## Na$_2$ZnGeO$_4$ (space group C2/m)
GGA-PBE results
cell volume: 172.9 Å³
number of formula units Z: 2

## In$_3$Ga$_4$BAs$_8$ (space group P3m1)
r2SCAN meta-GGA results
cell volume (16 atoms): 380.3 Å³

## Rh$_4$Sn$_3$Pb$_5$ (space group P$\bar{4}$3m)
rMS-RPBEl results
cell volume: 277.9 Å³
number of formula units Z: 1
volume per atom: 23.16 Å³

## CsNa$_2$F$_3$ (space group Immm)
r2SCAN+D3(BJ)-ATM results
cell volume: 204.4 Å³
number of formula units Z: 2